Simulation summary

CsSnCl3 (R3m) / r²SCAN+rVV10 / net moment per formula unit: 0.00 μB